Computed values

Crystal; Symmetry; Case; Theory; Remark; Result
Cu2CdGeSe3S; Cm; Al on Ge's site; r²SCAN with HSE06 band edges; -; "acceptor ionization energy (0/−) 0.04 eV; charge-state transition level (0/−) under the CBM 0.98 eV"
tetragonal Mg₅SeS₄; I4/mmm, No. 139; n-type conduction; r²SCAN + spin-orbit coupling; -; "thermopower S with 1e+18 carriers/cm³ at 300 K -455 uV/K; thermopower S with 1e+19 carriers/cm³ at 300 K -261 uV/K; thermopower S with 1e+20 carriers/cm³ at 300 K -91 uV/K; thermopower S with 1e+21 carriers/cm³ at 300 K -25 uV/K"
monoclinic HfTaSeTe₃; Pm, No. 6; -; r²SCAN+rVV10; -; density of electronic states g(E) within roughly 0.2 eV on either side of the Fermi level 0.446 states/eV per atom
AlTi7N8; Fm-3m; -; r2SCAN meta-GGA; -; "Al 3p contribution to N(EF) in states per eV per Al atom 0.004; Ti 3d contribution to N(EF) in states per eV per Ti atom 0.81; N 2p contribution to N(EF) in states per eV per N atom 0.11"
trigonal NiInPuO₆; P3̄1c, No. 163; -; r²SCAN+U; -; "nickel 3d occupation number per atom 8.2; mean energy of the filled nickel 3d states measured from the valence band edge -2.51 eV; indium 5s occupation number per atom 0.5; mean energy of the filled indium 5s states measured from the valence band edge -5.49 eV; indium 5p occupation number per atom 0.6; mean energy of the filled indium 5p states measured from the valence band edge -3.74 eV"
orthorhombic BaSrYCu₄O₈; Amm2, No. 38; -; PBEsol+DMFT at 600 K; -; magnetic-ion character at the poorer band edge in DMFT, set to 0 if gapless or if a wide band determines the gap 0.00 %
monoclinic Na₂Cr₂VTe₆; C2/m, No. 12; -; r²SCAN+rVV10; -; theoretical E_gap with SO coupling 0.00 eV
Hf3MoAs6; P21/m; -; r²SCAN+rVV10; -; "D_calc 9.87 g/cm3; signed distance to the hull of all other phases (positive above) 82 meV atom⁻¹; atomization energy per atom 5.19 eV per atom; DOS at the Fermi level 0.25 per eV per atom"
monoclinic Y₄ZnSe₂S; P2/m, No. 10; -; r2SCAN meta-GGA; -; ρλ along the worst axis 37.8 ×10⁻¹⁶ Ω m²
triclinic C₂₂H₁₈N₄O₄; P1̄, No. 2; -; r²SCAN+rVV10; -; "shear modulus μ 7.4 GPa; tensile modulus 19.4 GPa; Poisson's ratio ν 0.32; D_calc 1.57 g/cm3; bulk modulus 15.9 GPa; AU 3.6"
monoclinic SrLa₂WO₇; P2₁/c, No. 14; hole-type charge carriers; r²SCAN + spin-orbit coupling; The holes are so heavy that they may hop rather than move in bands, which the calculation assumes; "thermopower S with 1e+18 carriers/cm³ at 900 K 815 uV/K; thermopower S with 1e+19 carriers/cm³ at 900 K 617 uV/K; thermopower S with 1e+20 carriers/cm³ at 900 K 418 uV/K; thermopower S with 1e+21 carriers/cm³ at 900 K 220 uV/K"
orthorhombic NbNiB₂; Pnma, No. 62; -; r2SCAN meta-GGA; -; "magnitude of the Ni quadrupole coupling constant 2.54 MHz; highest nuclear quadrupole resonance frequency of nickel 1.29 MHz"
orthorhombic Ca₂Zn₃; Cmcm, No. 63; -; r2SCAN meta-GGA; -; "avg. Bader charge (Ca) 1.34 e; avg. Bader charge (Zn) -0.89 e"
hexagonal InN(0001)A/cubic Rb₂TeCl₆(111) heterojunction; -; -; r²SCAN+rVV10 with HSE06 band edges; -; "VBO (InN relative to Rb₂TeCl₆) 0.17 eV; CBO (InN relative to Rb₂TeCl₆) -2.22 eV"
Fm-3m ScS(100) on Pnma NiSi(001); -; -; r²SCAN+rVV10; -; "work of separation 1.83 J/m^2; minimum atom–atom distance between film and substrate 2.54 Å; contact potential Vc -1.69 eV"
hexagonal tungsten bronze-type AlF₃; -; O-for-F substitution (OF), Wyckoff position 4c at (0, 0.03, 0.25); r²SCAN with HSE06 band edges; -; "charge-state transition level (+/0) referenced to the VBM 1.77 eV; donor ionization energy (+/0) 8.48 eV; acceptor ionization energy (0/−) 5.11 eV; charge-state transition level (0/−) under the CBM 5.14 eV"
orthorhombic BaCa₂Ru₂O₇; Cmc2₁, No. 36; -; r2SCAN meta-GGA; -; "D_calc 5.75 g/cm3; signed distance to the hull of all other phases (positive above) 51 meV atom⁻¹; atomization energy per atom 5.44 eV per atom; DOS at the Fermi level 0.22 per eV per atom"
monoclinic MnNb₃O₆; C2/m, No. 12; -; r²SCAN+U; -; "elastic stiffness C44 71.7 GPa; elastic stiffness C55 86.0 GPa; elastic stiffness C66 80.8 GPa; elastic stiffness C15 7.8 GPa; elastic stiffness C25 -1.4 GPa; elastic stiffness C35 2.8 GPa"
rhombohedral KNa₂Au₃SbP; R3m, No. 160; -; DFT (PBEsol); -; minimum optical phonon frequency ω_min at the Γ point (imaginary modes negative) 40.94 cm^-1
orthorhombic ZrRhNiCu; Pmmm, No. 47; -; DFT (PBEsol); -; "density of electronic states g(E) within roughly 0.2 eV on either side of the Fermi level 0.313 states/eV per atom; avg. Fermi velocity vF 2.909 10⁵ m/s; modulus of rigidity (Hill average) 84.00 GPa; Young's modulus (Voigt–Reuss–Hill average) 219.9 GPa; polycrystalline Poisson's ratio ν (Hill average) 0.309; polycrystalline longitudinal sound velocity 5.643 km/s"
rhombohedral LaMnNi₂; R3̄m, No. 166; -; r2SCAN meta-GGA; -; "La 5d contribution to N(EF) in states per eV per La atom 0.62; La 4f contribution to N(EF) in states per eV per La atom 0.053; Mn 3d contribution to N(EF) in states per eV per Mn atom 0.37; Ni 3d contribution to N(EF) in states per eV per Ni atom 0.34"
tetragonal LaIr₂P₂; I4/mmm, No. 139; -; r2SCAN meta-GGA; -; "lanthanum 5d occupation number per atom 2.3; EF-referenced center of mass of the occupied La 5d partial DOS -3.25 eV; lanthanum 4f occupation number per atom 0.2; EF-referenced center of mass of the occupied La 4f partial DOS -2.12 eV; iridium 5d occupation number per atom 7.9; EF-referenced center of mass of the occupied Ir 5d partial DOS -3.36 eV"
Ca4TiN4; P-1; Ti on Ca's site, site 2i at 0.26 0.77 0.52; r²SCAN with HSE06 band edges; further charges may be stable; "zero-phonon line for hole capture in charge state +1 1.91 eV; dFC (hole capture, initial charge state +1) 0.56 eV; mean phonon energy of the q → q + 1 hole-capture transition with q = +1 56 meV; lower bound on the HR factor for hole capture at charge +1 9.9; classical activation barrier to radiationless hole capture at a centre of charge +1 0.82 eV; PL peak position for radiative hole capture by the +1 charge state 1.35 eV"
B1 CdO(100) with a trigonal Ti₂O(101̄0) overlayer; -; -; r²SCAN+rVV10; this method failed a lab check: work of separation; work of separation 4.85 J/m^2